cubic ScZrZn$_2$ in Fm-3m, cubic / DFT-LDA / formation energy: -0.28 eV/atom